DFT results

Task: estimate the HSE06 result for tetragonal Co4 Cu1 Zr5 [P4/mmm].
Answer: volume of the conventional unit cell 160.3 Å³ and number of formula units Z 1

Task: estimate the r2SCAN result for cubic zinc nitride.
Answer: conventional cell volume 917.6 Å³ and number of formula units Z 16

Q: What does EAM (force field) give for orthorhombic Mo1 Ta1 W4 [Cmmm]?
A: The unit cell volume is 193.6 Å³ and the number of formula units Z is 2.

Q: What does PBE+U give for rhombohedral O6 Si1 Sn1 Zn2 [R3]?
A: The cell volume (hexagonal axes, 30 atoms) is 310.2 Å³.